First-principles data

trigonal IrCu3Al6 intermetallic [P3m1] by r2SCAN-L → unit cell volume 149.7 Å³, number of formula units Z 1, volume per atom 14.97 Å³